DFT results

- Zr3Ag/a-HfO2: DFT-r2SCAN (remark: a learned potential made the glass) work function of the metal surface exposed by separating the interface 3.54 eV, work of adhesion Wad for rigid separation 3.06 J/m2
- largely disordered PbZn/a-Al2O3, with 4.5 interfacial O atoms per nm²: DFT-r2SCAN (remark: a learned potential made the glass) work function of the metal surface exposed by separating the interface 4.659 eV
- NbTa/a-ZrO2: DFT-r2SCAN (remark: a learned potential made the glass) work function of the metal surface exposed by separating the interface 3.94 eV, work of adhesion Wad for rigid separation 3.49 J/m2
- AuZn on amorphous ZrO2: DFT-r2SCAN (remark: a learned potential made the glass) work function of the metal surface exposed by separating the interface 4.289 eV, work of adhesion Wad for rigid separation 1.070 J/m2